Computed values

r2SCAN meta-GGA predicts that Si6C5Ge [Pmm2] has a conventional cell volume of 139.7 Å³ and a number of formula units Z of 1. PET-OMAD-S (machine-learned potential) predicts that LiMg [P4/mmm] (remark: doubtful) has a conventional cell volume (2 atoms) of 39.60 Å³ and a volume per atom of 19.80 Å³. HSE12 gives BaN2 [I4/mmm] a conventional cell volume (Z = 2) of 110.1 Å³. GGA-PBEsol predicts that Ba2PdS [P4/mmm] has a conventional cell volume (Z = 1) of 127.4 Å³. r2SCAN+U gives LiFeAsO4 (lithium iron(II) arsenate) [Fdd2] a conventional cell volume (Z = 8) of 807.5 Å³. HSE06 hybrid DFT predicts that Ag2RuNbO6 [C2] has a conventional cell volume (Z = 2) of 274.8 Å³. r2SCAN meta-GGA predicts that TbRhIn [P-62m] has a conventional cell volume of 190.2 Å³ and a number of atoms in the cell of 9. r2SCAN+D4 predicts that AuBi4Te2 [R3m] has a conventional cell volume (hexagonal axes, 21 atoms) of 650.6 Å³. rVV10 predicts that K2Na2SnO4 [C2/m] has a conventional cell volume (18 atoms) of 295.0 Å³. GGA-PBEsol predicts that Hg2GaAlCl4 [Cm] has a conventional cell volume of 445.7 Å³ and a number of formula units Z of 2. BEEF-vdW gives TiPt6Ga [P4/mmm] a conventional cell volume of 125.0 Å³, a number of formula units Z of 1 and a volume per atom of 15.62 Å³. HSE06 hybrid DFT gives Sc2Cu4AlGa5 [Cmmm] a conventional cell volume of 375.6 Å³ and a number of formula units Z of 2.